Calculated properties

## Ti₂ON₂ (space group #1)
r2SCAN meta-GGA results
convex hull distance ΔE_hull: 64 meV atom⁻¹
atomisation energy per atom: 6.49 eV/atom
density: 4.43 g/cm3

## NaTi₂I₆ (sodium titanium iodide) (space group #5)
r2SCAN+U+rVV10 results
convex hull distance ΔE_hull: 33 meV atom⁻¹
density: 4.58 g/cm3
formation energy with SOC: -1.033 eV/atom

## KCa2Cd2Sb3 (space group Pnma)
r2SCAN+rVV10 results
convex hull distance ΔE_hull: 0.0 meV atom⁻¹
atomisation energy per atom: 2.85 eV/atom
density: 5.05 g/cm3
formation energy with SOC: -0.803 eV/atom

## SrCdGa₄O₈ (strontium cadmium gallium oxide) (space group #44)
r2SCAN meta-GGA results
convex hull distance ΔE_hull: 36 meV atom⁻¹
atomisation energy per atom: 4.76 eV/atom
density: 5.43 g/cm3